First-principles data

## VCr2 (Cmcm)
r2SCAN results
V 3d partial density of states at the Fermi level per eV per V atom: 0.94
Cr 3d partial density of states at the Fermi level per eV per Cr atom: 0.36

## La5Cu4Zn (P4/mmm)
r2SCAN results
La 5d partial density of states at the Fermi level per eV per La atom: 1.09
La 4f partial density of states at the Fermi level per eV per La atom: 0.12
Cu 3d partial density of states at the Fermi level per eV per Cu atom: 0.12
Zn 3d partial density of states at the Fermi level per eV per Zn atom: 0.027

## NbNi9In2 (P4/mmm, #123)
r2SCAN results
Nb 4d partial density of states at the Fermi level per eV per Nb atom: 0.17
Ni 3d partial density of states at the Fermi level per eV per Ni atom: 0.63
In 5s partial density of states at the Fermi level per eV per In atom: 0.047
In 5p partial density of states at the Fermi level per eV per In atom: 0.093

## Ti6AlP2 (P-62m, #189)
r2SCAN results
Ti 3d partial density of states at the Fermi level per eV per Ti atom: 0.50
Al 3p partial density of states at the Fermi level per eV per Al atom: 0.062
P 3p partial density of states at the Fermi level per eV per P atom: 0.044

## Hf2NbGe2 (P4/mbm, #127)
r2SCAN results
Hf 5d partial density of states at the Fermi level per eV per Hf atom: 0.41
Nb 4d partial density of states at the Fermi level per eV per Nb atom: 0.75
Ge 4s partial density of states at the Fermi level per eV per Ge atom: 0.004
Ge 4p partial density of states at the Fermi level per eV per Ge atom: 0.063

## Ti2TaRu (P4/mmm, #123)
r2SCAN results
Ti 3d partial density of states at the Fermi level per eV per Ti atom: 0.99
Ta 5d partial density of states at the Fermi level per eV per Ta atom: 0.73
Ru 4d partial density of states at the Fermi level per eV per Ru atom: 0.23

## Ca2Zn3Al4Sn (P-4m2)
r2SCAN results
Ca 3d partial density of states at the Fermi level per eV per Ca atom: 0.25
Zn 3d partial density of states at the Fermi level per eV per Zn atom: 0.008
Al 3p partial density of states at the Fermi level per eV per Al atom: 0.20
Sn 5s partial density of states at the Fermi level per eV per Sn atom: 0.039
Sn 5p partial density of states at the Fermi level per eV per Sn atom: 0.16

## ZrPdSi (Pnma, #62)
r2SCAN results
Zr 4d partial density of states at the Fermi level per eV per Zr atom: 0.14
Pd 4d partial density of states at the Fermi level per eV per Pd atom: 0.037
Si 3p partial density of states at the Fermi level per eV per Si atom: 0.030

## HfMnNi6 (P4/mmm, #123)
r2SCAN results
Hf 5d partial density of states at the Fermi level per eV per Hf atom: 0.19
Mn 3d partial density of states at the Fermi level per eV per Mn atom: 0.20
Ni 3d partial density of states at the Fermi level per eV per Ni atom: 0.57

## BaRhIn (P213)
r2SCAN results
Ba 5d partial density of states at the Fermi level per eV per Ba atom: 0.36
Rh 4d partial density of states at the Fermi level per eV per Rh atom: 0.42
In 5s partial density of states at the Fermi level per eV per In atom: 0.072
In 5p partial density of states at the Fermi level per eV per In atom: 0.58

## Ni2CrS4 (Imma)
r2SCAN results
Ni 3d partial density of states at the Fermi level per eV per Ni atom: 0.57
Cr 3d partial density of states at the Fermi level per eV per Cr atom: 0.25
S 3p partial density of states at the Fermi level per eV per S atom: 0.25

## LaMg2Au2Ge2 (R-3m, #166)
r2SCAN results
La 5d partial density of states at the Fermi level per eV per La atom: 0.54
La 4f partial density of states at the Fermi level per eV per La atom: 0.092
Au 5d partial density of states at the Fermi level per eV per Au atom: 0.042
Ge 4s partial density of states at the Fermi level per eV per Ge atom: 0.014
Ge 4p partial density of states at the Fermi level per eV per Ge atom: 0.19